First-principles data

With r2SCAN, we obtain for NaYF4 (P4/mmm) an EFG Vzz (F) of 2.45 ×10²¹ V/m² and an electric field gradient asymmetry η at the fluorine nucleus of 0.80.

Calculations on RbCuHfTe2S (Cmcm) with r2SCAN+rVV10 yield an EFG Vzz (Rb) of 3.99 ×10²¹ V/m², an electric field gradient asymmetry η at the rubidium nucleus of 0.19, an abs(CQ) for Rb of 12.9 MHz, a Rb NQR frequency ν_NQR (highest line) of 6.47 MHz, an EFG Vzz (Cu) of 2.97 ×10²¹ V/m² and an electric field gradient asymmetry η at the copper nucleus of 0.74.